Calculated properties

InAs/GaP0.0625Sb0.9375 on InAs(110) was studied in HSE06+SOC, where its conduction-band edge of the second layer above that of the first layer equals 0.840 eV, its valence-band edge of the first layer above that of the second layer equals -0.578 eV, its calculated band gap of the first layer equals 0.300 eV and its calculated band gap of the second layer equals 0.563 eV.

Within a dielectric-dependent hybrid+SOC, β-Al0.25Ga1.75O3/β-Al1.25In0.5Ga0.25O3 on β-Al1.25In0.5Ga0.25O3(−201) is found to have a conduction-band edge of the second layer above that of the first layer of 0.523 eV, a calculated band gap of the first layer of 5.119 eV and a calculated band gap of the second layer of 5.589 eV.

Within HSE06+SOC, Al0.375Ga0.625As/AlAs on GaAs(110) is found to have a conduction-band edge of the second layer above that of the first layer of -0.206 eV, a valence-band edge of the first layer above that of the second layer of 0.363 eV, a calculated band gap of the first layer of 1.811 eV and a calculated band gap of the second layer of 1.969 eV.

a Hg0.625Cd0.375S/MgSe heterostructure on Hg0.625Cd0.375S(001) was studied in HSE06+SOC, where its conduction-band edge of the second layer above that of the first layer equals 1.950 eV, its valence-band edge of the first layer above that of the second layer equals 0.653 eV, its calculated band gap of the first layer equals 0.927 eV and its calculated band gap of the second layer equals 3.530 eV.

an In0.3125Ga0.6875As/Al0.625Ga0.375As0.5Sb0.5 heterostructure on In0.375Al0.625As(001) was studied in HSE06+SOC, where its conduction-band edge of the second layer above that of the first layer equals 0.904 eV, its valence-band edge of the first layer above that of the second layer equals -0.143 eV, its calculated band gap of the first layer equals 0.719 eV and its calculated band gap of the second layer equals 1.48 eV.

Within HSE06+SOC, an Al0.625Ga0.375As0.6875P0.3125/Al0.8125Ga0.1875As heterostructure on GaAs(001) is found to have a conduction-band edge of the second layer above that of the first layer of 0.057 eV, a valence-band edge of the first layer above that of the second layer of 0.008 eV, a calculated band gap of the first layer of 1.903 eV and a calculated band gap of the second layer of 1.967 eV.

Within HSE06+SOC, a Zn0.5625Mg0.4375Se/ZnSe heterostructure on GaAs(110) is found to have a conduction-band edge of the second layer above that of the first layer of -0.190 eV, a valence-band edge of the first layer above that of the second layer of -0.263 eV, a calculated band gap of the first layer of 2.771 eV and a calculated band gap of the second layer of 2.318 eV.

Within HSE06+SOC, a Zn0.375Cd0.625Se/MgSe0.75Te0.25 heterostructure on InP(001) is found to have a conduction-band edge of the second layer above that of the first layer of 1.07 eV, a valence-band edge of the first layer above that of the second layer of 0.144 eV, a calculated band gap of the first layer of 1.62 eV and a calculated band gap of the second layer of 2.84 eV.

an Al0.25Ga0.75Sb/Al0.75Ga0.25Sb heterostructure on InAs(001) was studied in HSE06+SOC, where its conduction-band edge of the second layer above that of the first layer equals 0.194 eV, its valence-band edge of the first layer above that of the second layer equals 0.221 eV, its calculated band gap of the first layer equals 0.898 eV and its calculated band gap of the second layer equals 1.313 eV.

Within a dielectric-dependent hybrid+SOC, a β-Al0.25In0.25Ga1.5O3/β-AlIn0.5Ga0.5O3 heterostructure on β-Al0.25In0.25Ga1.5O3(010) is found to have a conduction-band edge of the second layer above that of the first layer of 0.0929 eV, a calculated band gap of the first layer of 4.94 eV and a calculated band gap of the second layer of 5.12 eV.

Within HSE06+SOC, an In0.875Ga0.125As/AlAs0.5Sb0.5 heterostructure on In0.375Al0.625As(001) is found to have a conduction-band edge of the second layer above that of the first layer of 0.984 eV, a valence-band edge of the first layer above that of the second layer of 0.114 eV, a calculated band gap of the first layer of 0.376 eV and a calculated band gap of the second layer of 1.47 eV.

Within HSE06+SOC, In0.0625Al0.9375As0.6875P0.3125/Ge on Ge(110) (remark: this method failed a lab check: barrier for electrons) is found to have a conduction-band edge of the second layer above that of the first layer of 0.019 eV.

Within HSE06+SOC, a MgS0.0625Se0.9375/CdS heterostructure on InP(001) is found to have a conduction-band edge of the second layer above that of the first layer of -1.220 eV, a valence-band edge of the first layer above that of the second layer of -0.232 eV, a calculated band gap of the first layer of 3.544 eV and a calculated band gap of the second layer of 2.092 eV.

Within HSE06+SOC, an InAs0.5P0.5/In0.5Al0.125Ga0.375As heterostructure on InP(001) is found to have a conduction-band edge of the second layer above that of the first layer of 0.055 eV, a valence-band edge of the first layer above that of the second layer of -0.065 eV, a calculated band gap of the first layer of 0.834 eV and a calculated band gap of the second layer of 0.825 eV.

Within HSE06+SOC, a Ge/In0.1875Ga0.8125As0.6875Sb0.3125 heterostructure on GaAs0.8125Sb0.1875(110) (remark: this method failed a lab check: barrier for electrons) is found to have a conduction-band edge of the second layer above that of the first layer of 0.118 eV.

Within a dielectric-dependent hybrid+SOC, β-Al0.25In0.5Ga1.25O3/β-AlIn0.25Ga0.75O3 on β-Ga2O3(010) is found to have a conduction-band edge of the second layer above that of the first layer of 0.963 eV, a calculated band gap of the first layer of 4.582 eV and a calculated band gap of the second layer of 5.733 eV.

Within HSE06+SOC, Ge/Si0.6875Ge0.3125 on Si0.1875Ge0.8125(110) is found to have a conduction-band edge of the second layer above that of the first layer of -0.252 eV, a valence-band edge of the first layer above that of the second layer of 0.500 eV, a calculated band gap of the first layer of 0.662 eV and a calculated band gap of the second layer of 0.910 eV.

Within HSE06+SOC, an In0.5Al0.3125Ga0.1875As/In0.25Ga0.75As0.25Sb0.75 heterostructure on InP(001) is found to have a conduction-band edge of the second layer above that of the first layer of 0.203 eV, a valence-band edge of the first layer above that of the second layer of -0.914 eV, a calculated band gap of the first layer of 1.11 eV and a calculated band gap of the second layer of 0.403 eV.

a β-Al1.5In0.5O3/β-Ga2O3 heterostructure on β-Al0.75Ga1.25O3(001) was studied in a dielectric-dependent hybrid+SOC, where its conduction-band edge of the second layer above that of the first layer equals -0.777 eV, its calculated band gap of the first layer equals 6.148 eV and its calculated band gap of the second layer equals 5.210 eV.

YLuO3/CaZr0.75Ti0.25O3 on CaZr0.75Ti0.25O3(001) was studied in a dielectric-dependent hybrid+SOC (remark: this method failed a lab check: barrier for electrons), where its conduction-band edge of the second layer above that of the first layer equals -2.125 eV.

an AlP0.75Sb0.25/Al0.125Ga0.875As heterostructure on GaAs(001) was studied in HSE06+SOC, where its conduction-band edge of the second layer above that of the first layer equals 0.222 eV, its valence-band edge of the first layer above that of the second layer equals -0.287 eV, its calculated band gap of the first layer equals 1.504 eV and its calculated band gap of the second layer equals 1.439 eV.

Within HSE06+SOC, GaAs0.875P0.125/AlAs0.5P0.5 on GaAs(001) is found to have a conduction-band edge of the second layer above that of the first layer of -0.200 eV, a valence-band edge of the first layer above that of the second layer of 0.722 eV, a calculated band gap of the first layer of 1.401 eV and a calculated band gap of the second layer of 1.923 eV.

GaAs0.5Sb0.5/GaAs0.1875Sb0.8125 on InP(001) was studied in HSE06+SOC, where its conduction-band edge of the second layer above that of the first layer equals 0.190 eV, its valence-band edge of the first layer above that of the second layer equals -0.301 eV, its calculated band gap of the first layer equals 0.741 eV and its calculated band gap of the second layer equals 0.630 eV.

a Zn0.3125Mg0.6875Se/Zn0.4375Cd0.5625Se heterostructure on InP(001) was studied in HSE06+SOC, where its conduction-band edge of the second layer above that of the first layer equals -0.760 eV, its valence-band edge of the first layer above that of the second layer equals -0.551 eV, its calculated band gap of the first layer equals 2.995 eV and its calculated band gap of the second layer equals 1.684 eV.

a Si0.9375Ge0.0625/Si0.90625Ge0.09375 heterostructure on Ge(001) was studied in HSE06+SOC, where its conduction-band edge of the second layer above that of the first layer equals 0.0267 eV, its valence-band edge of the first layer above that of the second layer equals -0.0144 eV, its calculated band gap of the first layer equals 0.468 eV and its calculated band gap of the second layer equals 0.481 eV.

a SrSnO3/KNbO3 heterostructure on SrSnO3(001) was studied in a dielectric-dependent hybrid+SOC (remark: this method failed a lab check: barrier for electrons), where its conduction-band edge of the second layer above that of the first layer equals -0.751 eV.

Within a dielectric-dependent hybrid+SOC, a NaNb0.25Sb0.75O3/NaTa0.5Sb0.5O3 heterostructure on NaNb0.25Sb0.75O3(001) (remark: this method failed a lab check: barrier for electrons) is found to have a conduction-band edge of the second layer above that of the first layer of 0.885 eV.

Within HSE06+SOC, a GaSb/In0.0625Al0.9375As heterostructure on In0.535Al0.465As(110) is found to have a conduction-band edge of the second layer above that of the first layer of 0.0823 eV, a valence-band edge of the first layer above that of the second layer of 1.31 eV, a calculated band gap of the first layer of 0.400 eV and a calculated band gap of the second layer of 1.79 eV.

an In0.9375Ga0.0625As0.6875P0.3125/InAs0.5P0.5 heterostructure on GaSb(001) was studied in HSE06+SOC, where its conduction-band edge of the second layer above that of the first layer equals 0.091 eV, its valence-band edge of the first layer above that of the second layer equals 0.074 eV, its calculated band gap of the first layer equals 0.446 eV and its calculated band gap of the second layer equals 0.610 eV.

Within HSE06+SOC, a MgS0.5625Se0.4375/Hg0.6875Mg0.3125S0.75Te0.25 heterostructure on InP(110) is found to have a conduction-band edge of the second layer above that of the first layer of -1.509 eV, a valence-band edge of the first layer above that of the second layer of -1.343 eV, a calculated band gap of the first layer of 3.666 eV and a calculated band gap of the second layer of 0.813 eV.

Within HSE06+SOC, a Hg0.5Zn0.5S0.375Se0.625/MgS0.25Se0.75 heterostructure on InP(001) is found to have a conduction-band edge of the second layer above that of the first layer of 1.600 eV, a valence-band edge of the first layer above that of the second layer of 1.015 eV, a calculated band gap of the first layer of 1.009 eV and a calculated band gap of the second layer of 3.623 eV.

a LaAl0.25In0.75O3/CaHfO3 heterostructure on CaHfO3(001) was studied in a dielectric-dependent hybrid+SOC (remark: this method failed a lab check: barrier for electrons), where its conduction-band edge of the second layer above that of the first layer equals 0.613 eV.